Calculated properties

zinc germanium dinitride [R$\bar{3}$m, no. 166] by TM -> electronic DOS in a window of about ±0.2 eV centered on the Fermi energy 0.178 states/eV per atom, avg. Fermi velocity v$_F$ 2.662 10⁵ m/s
AgCu$_5$ (110) surface [P4/mmm, no. 123], 5.6 Å thick film by r2SCAN -> work function φ 4.6 eV
Hf2Fe3Sn [P63/mmc] by r2SCAN -> stiffness matrix element C$_{11}$ 249 GPa, stiffness matrix element C$_{12}$ 47.1 GPa, stiffness matrix element C$_{13}$ 87.8 GPa, stiffness matrix element C$_{33}$ 259 GPa, stiffness matrix element C$_{44}$ 52.1 GPa
ScIn2Ga2N5 [R3m] by r²SCAN+D3(BJ) -> hole eff. mass (directional harmonic avg.) 0.462 m_e
Ba$_2$GaMg [Cmcm, no. 63] by r2SCAN -> stiffness matrix element C$_{11}$ 52.0 GPa, stiffness matrix element C$_{12}$ 11.4 GPa, stiffness matrix element C$_{13}$ 9.5 GPa, stiffness matrix element C$_{22}$ 45.0 GPa, stiffness matrix element C$_{23}$ 15.0 GPa, stiffness matrix element C$_{33}$ 41.9 GPa
Ca$_2$Ga$_3$Ir$_4$Sn [P$\bar{4}$m2, no. 115] by r2SCAN -> width of the energy range where the principal components of Re ε differ in sign 0.00 eV, average interband ε₂ between 800 and 2500 nm 33
ordered LiBa$_{0.5}$Sr$_{0.5}$As [P$\bar{3}$m1, no. 164] by SevenNet-l3i5 (machine-learned potential) -> frequency of the lowest Γ-point optical mode (negative values denote imaginary frequencies) 60.75 cm⁻¹
Ca$_2$Pt$_3$Zn [R$\bar{3}$m, no. 166] by r2SCAN -> Pt–Zn nearest-neighbor distance 2.61 angstrom, Ca–Pt nearest-neighbor distance 3.03 angstrom